Simulation summary

PBEsol+DMFT predicts that Ni2Au (#139) has a coefficient of the T-linear term in the electronic heat capacity of 49.17 mJ/(mol K²).

DFT (r2SCAN) gives ScPdAu (#107) an energy above the ground-state hull of 21 meV/atom, an E_coh per atom of 4.72 eV/atom, an electronic density of states at the Fermi level N(EF) of 0.54 per eV per atom, a bare linear specific-heat coefficient γb of 3.84 mJ/(mol K²), a crystal density of 10.98 g/cc and a heat of formation with spin-orbit effects included of -0.880 eV/atom.

r2SCAN+rVV10 predicts that CsKCd2BiSb (#156) has an energy above the ground-state hull of 33 meV/atom, an E_coh per atom of 2.07 eV/atom, an electronic density of states at the Fermi level N(EF) of 0.011 per eV per atom, a bare linear specific-heat coefficient γb of 0.18 mJ/(mol K²), a crystal density of 5.37 g/cc and a heat of formation with spin-orbit effects included of -0.451 eV/atom.

Measurements on YAl3 (hexagonal, high-temperature) find a density of 3.6 g/cm³. DFT (r2SCAN) predicts that D019 YAl3 has an energy above the ground-state hull of 0.0 meV/atom, an E_coh per atom of 4.19 eV/atom, an electronic density of states at the Fermi level N(EF) of 0.34 per eV per atom, a bare linear specific-heat coefficient γb of 3.20 mJ/(mol K²) and a crystal density of 3.59 g/cc.

DFT (r2SCAN) predicts that VPd6Ag3 (P21/m) has an energy above the ground-state hull of 24 meV/atom, an E_coh per atom of 3.93 eV/atom, an electronic density of states at the Fermi level N(EF) of 0.67 per eV per atom, a bare linear specific-heat coefficient γb of 15.9 mJ/(mol K²) and a crystal density of 10.87 g/cc.

r2SCAN+U predicts that InCr2F6 (#5) has a Cv (T = 50 K) of 55.8 J/(mol K), a Cv (T = 100 K) of 104.4 J/(mol K), a Cv (T = 200 K) of 164.7 J/(mol K), a Cv (T = 298 K) of 191.7 J/(mol K), a Cv (T = 600 K) of 215.1 J/(mol K) and a Cv (T = 1000 K) of 221.4 J/(mol K).

DFT (r2SCAN) predicts that Y3Mn2C6 (#176) has an energy above the ground-state hull of 15 meV/atom, an E_coh per atom of 6.22 eV/atom, an electronic density of states at the Fermi level N(EF) of 0.19 per eV per atom, a bare linear specific-heat coefficient γb of 5.1 mJ/(mol K²) and a crystal density of 5.26 g/cc.

PBEsol+DMFT predicts that a (100)-cut slab of VRh8 (slab thickness ca. 8 Å, Miller indices {110} in the underlying cubic lattice, Ir substitution at the outermost Rh positions) has a coefficient of the T-linear term in the electronic heat capacity of 25.443 mJ/(mol K²).

DFT (r2SCAN) gives Ni5Ir (#38) an energy above the ground-state hull of 61 meV/atom, an E_coh per atom of 5.01 eV/atom, an electronic density of states at the Fermi level N(EF) of 1.26 per eV per atom, a bare linear specific-heat coefficient γb of 17.76 mJ/(mol K²), a crystal density of 11.85 g/cc and a heat of formation with spin-orbit effects included of 0.048 eV/atom.

DFT (r2SCAN) gives Nb5Si2As (#140) an energy above the ground-state hull of 3 meV/atom, an E_coh per atom of 6.26 eV/atom, an electronic density of states at the Fermi level N(EF) of 0.50 per eV per atom, a bare linear specific-heat coefficient γb of 9.44 mJ/(mol K²) and a crystal density of 7.62 g/cc.

DFT (r2SCAN) gives La3MgCo8 (#156) an energy above the ground-state hull of 131 meV/atom, an E_coh per atom of 4.19 eV/atom, an electronic density of states at the Fermi level N(EF) of 0.64 per eV per atom, a bare linear specific-heat coefficient γb of 18.1 mJ/(mol K²) and a crystal density of 7.73 g/cc.

DFT (r2SCAN) predicts that SrAg2P4O12 (#125) has a 50 K vibrational entropy of 44 J/(mol K), a 100 K vibrational entropy of 124 J/(mol K), a 200 K vibrational entropy of 264 J/(mol K), a 298 K vibrational entropy of 378 J/(mol K), a 600 K vibrational entropy of 635 J/(mol K) and a 1000 K vibrational entropy of 855 J/(mol K).

PET-OMAD-S (machine-learned potential) gives GaB2Sb3 (#156) a lowest ω_opt(Γ) (< 0 if imaginary) of 50.25 cm-1, an isotropically averaged linear thermal expansion coefficient (TEC) at room temperature of 4.416 ×10⁻⁶ K⁻¹, a macroscopic Grüneisen parameter at room temperature of 0.612, an isobaric heat capacity Cp at room temperature of 126.18 J/(mol K) and an entropy at 298.15 K of 165.84 J/(mol K).

DFT (r2SCAN) predicts that HfGa2 (I41/amd) has an energy above the ground-state hull of 0.0 meV/atom, an E_coh per atom of 4.51 eV/atom, an electronic density of states at the Fermi level N(EF) of 0.29 per eV per atom, a bare linear specific-heat coefficient γb of 2.07 mJ/(mol K²), a crystal density of 10.24 g/cc and a heat of formation with spin-orbit effects included of -0.500 eV/atom.

DFT (r2SCAN) gives Sr2Cu6As3 (#189) an energy above the ground-state hull of 74 meV/atom, an E_coh per atom of 3.69 eV/atom, an electronic density of states at the Fermi level N(EF) of 0.24 per eV per atom, a bare linear specific-heat coefficient γb of 6.2 mJ/(mol K²) and a crystal density of 6.13 g/cc.

PBEsol+DMFT predicts that Zr2FeIr2CoAl2 (#115) (under uniaxial strain of +0.5% in the [001] direction) has a coefficient of the T-linear term in the electronic heat capacity of 19.472 mJ/(mol K²).

PBEsol+DMFT predicts that Ca2Ni2O5 (P4/mmm) has a coefficient of the T-linear term in the electronic heat capacity of 23.418 mJ/(mol K²).

PBEsol+DMFT gives Lu2Mo2C3 (C2/m) (-1.5% biaxial strain in the (001) plane) a coefficient of the T-linear term in the electronic heat capacity of 4.767 mJ/(mol K²).

PBEsol+DMFT predicts that CaFeCoP2 (#119) (using the BaFeCoP2 cell parameters) has a coefficient of the T-linear term in the electronic heat capacity of 6.430 mJ/(mol K²).

DFT (r2SCAN) gives Ti4Sn2C (I4/mmm) an energy above the ground-state hull of 43 meV/atom, an E_coh per atom of 5.27 eV/atom, an electronic density of states at the Fermi level N(EF) of 0.42 per eV per atom, a bare linear specific-heat coefficient γb of 6.86 mJ/(mol K²), a crystal density of 6.02 g/cc and a heat of formation with spin-orbit effects included of -0.579 eV/atom.

DFT (r2SCAN) gives 5H-CaAlSi (#187) a Cv (T = 50 K) of 15.0 J/(mol K), a Cv (T = 100 K) of 38.4 J/(mol K), a Cv (T = 200 K) of 59.4 J/(mol K), a Cv (T = 298 K) of 66.9 J/(mol K), a Cv (T = 600 K) of 72.6 J/(mol K) and a Cv (T = 1000 K) of 74.1 J/(mol K).

DFT (r2SCAN) gives ZnIn (#221) an energy above the ground-state hull of 181 meV/atom, an E_coh per atom of 1.76 eV/atom, an electronic density of states at the Fermi level N(EF) of 0.37 per eV per atom, a bare linear specific-heat coefficient γb of 1.76 mJ/(mol K²) and a crystal density of 7.23 g/cc.

r2SCAN+rVV10 predicts that CrVSe4 (#10) has an energy above the ground-state hull of 43 meV/atom, an E_coh per atom of 3.99 eV/atom, an electronic density of states at the Fermi level N(EF) of 0.49 per eV per atom, a bare linear specific-heat coefficient γb of 6.96 mJ/(mol K²) and a crystal density of 5.65 g/cc.

r2SCAN+U+rVV10 gives Rb2MnCl6 (#225) a Cv (T = 50 K) of 85.5 J/(mol K), a Cv (T = 100 K) of 149.4 J/(mol K), a Cv (T = 200 K) of 197.1 J/(mol K), a Cv (T = 298 K) of 210.6 J/(mol K), a Cv (T = 600 K) of 220.5 J/(mol K) and a Cv (T = 1000 K) of 223.2 J/(mol K).

PET-OMAD-S (machine-learned potential) predicts that MoRh (P4/mmm) has a lowest ω_opt(Γ) (< 0 if imaginary) of 156.7 cm-1, an isotropically averaged linear thermal expansion coefficient (TEC) at room temperature of 10.09 ×10⁻⁶ K⁻¹, a linear thermal expansion coefficient perpendicular to the c axis at room temperature of 9.546 ×10⁻⁶ K⁻¹, a c-axis coefficient of thermal expansion (CTE) at room temperature of 11.17 ×10⁻⁶ K⁻¹, a macroscopic Grüneisen parameter at room temperature of 2.899 and an isobaric heat capacity Cp at room temperature of 48.48 J/(mol K).

DFT (r2SCAN) gives AuSn with Ag substituted for 5 of the 10 Au atoms and Bi for 2 of the 10 Sn atoms a relative volume of formation of 1.36 %, a formation energy relative to the pure elements of -0.0803 eV/atom and an energy above competing phases of 0.035 eV/atom.

DFT (r2SCAN) gives MgZnPtO4 (#74) a 50 K vibrational entropy of 6.3 J/(mol K), a 100 K vibrational entropy of 25.9 J/(mol K), a 200 K vibrational entropy of 74.2 J/(mol K), a 298 K vibrational entropy of 119.0 J/(mol K), a 600 K vibrational entropy of 221.9 J/(mol K) and a 1000 K vibrational entropy of 306.6 J/(mol K).

PBEsol+DMFT predicts that Sc4TiCd5 (#123) (+1% biaxial (110) strain at constant perpendicular cell length) has a coefficient of the T-linear term in the electronic heat capacity of 29.43 mJ/(mol K²).

DFT (r2SCAN) gives Pd8Te2Se (C2/m) an energy above the ground-state hull of 48 meV/atom, an E_coh per atom of 3.86 eV/atom, an electronic density of states at the Fermi level N(EF) of 0.44 per eV per atom, a bare linear specific-heat coefficient γb of 11.6 mJ/(mol K²), a crystal density of 10.49 g/cc and a heat of formation with spin-orbit effects included of -0.221 eV/atom.

DFT (r2SCAN) predicts that LaIr3Si2 (#74) has an energy above the ground-state hull of 0.0 meV/atom, an E_coh per atom of 6.81 eV/atom, an electronic density of states at the Fermi level N(EF) of 0.21 per eV per atom, a bare linear specific-heat coefficient γb of 2.94 mJ/(mol K²), a crystal density of 12.84 g/cc and a heat of formation with spin-orbit effects included of -1.011 eV/atom.

r2SCAN+rVV10 predicts that Nb3SeI3Br4 (P3m1) has a Cv (T = 50 K) of 102 J/(mol K), a Cv (T = 100 K) of 190 J/(mol K), a Cv (T = 200 K) of 246 J/(mol K), a Cv (T = 298 K) of 261 J/(mol K), a Cv (T = 600 K) of 271 J/(mol K) and a Cv (T = 1000 K) of 273 J/(mol K).

PBEsol+DMFT gives Cu2Ni4Pd (#8) a coefficient of the T-linear term in the electronic heat capacity of 98.49 mJ/(mol K²).